Calculated properties

crystal & symmetry & functional & volume of the conventional unit cell [Å³] & number of atoms in the cell \\
\hline
Nb2Pd3 & Fmmm, orthorhombic & PBEsol & 310.0 & 20 \\